Computed values

HfSn2SSe5 (space group P3m1), -1.5% uniaxial strain along [1-100]
functional: B1WC
calculated energy band gap: 1.32 eV

Y2RhCuAl4 (space group Amm2)
functional: r²SCAN
C44: 51.2 GPa
C55: 61.0 GPa
C66: 97.8 GPa

Ca2SnTe3 (space group Immm), negative charge carriers (e⁻)
functional: HSE06 + SOC
S at carrier concentration 1e+18 cm⁻³ and T = 900 K: -642 μV K⁻¹
S at carrier concentration 1e+19 cm⁻³ and T = 900 K: -444 μV K⁻¹
S at carrier concentration 1e+20 cm⁻³ and T = 900 K: -249 μV K⁻¹
S at carrier concentration 1e+21 cm⁻³ and T = 900 K: -61 μV K⁻¹

LiSH (space group Ama2)
functional: r²SCAN
mean Bader atomic volume of lithium: 3.8 Å³
mean Bader atomic volume of hydrogen: 7.1 Å³
mean Bader atomic volume of sulfur: 36.3 Å³

GaIrO4 (space group P2_1/c)
functional: r²SCAN
shear modulus G: 109 GPa
Young's modulus E: 283 GPa
Poisson ratio: 0.30
density: 8.72 g/cm3
bulk modulus: 231 GPa
universal anisotropy index A^U: 1.7

GeSe2 (space group P-3m1)
functional: HSE06+D3
calculated smallest direct band-gap energy Eg,dir: 1.17 eV
density: 5.93 g/cm3
energy relative to competing phases: 106 meV/atom
experiment: GeSe2 (P21/c): band gap 2.5 eV (crystalline); GeSe2 (amorphous): density 4.16 g/cm³ (293 K)

PbAsF5 (space group P1)
functional: r²SCAN
ΔHf: -2.35 eV/atom

Fe2(SeO4)3 (space group R-3), at 300 K
functional: r²SCAN+U
phonon thermal conductivity along the a axis: 1.3 W/(m·K)
lattice thermal conductivity along [010]: 1.3 W/(m·K)
lattice thermal conductivity κl in the c direction: 1.2 W/(m·K)

Ni3Se2(10-11) [R32]/SiC(110) [F-43m] interface
functional: r²SCAN+rVV10
minimum atom–atom distance between film and substrate: 1.95 angstrom
interface dipole potential: -0.300 eV

Cd2ZnTe2Se (space group Cmc21)
functional: HSE06 + SOC
intrinsic electron or hole concentration at 900 K: 1.2e+15 per cm³

Na2MnGeS4 (space group I-4)
functional: HSE06
calculated smallest direct band-gap energy Eg,dir: 3.26 eV

Pu2MgGe2 (space group P4/mbm)
functional: r²SCAN
ωp: 1.26 eV
rms electron group velocity at EF: 1.23 ×10⁵ m/s
minimum plasma frequency: 0.72 eV
maximum plasma frequency: 1.46 eV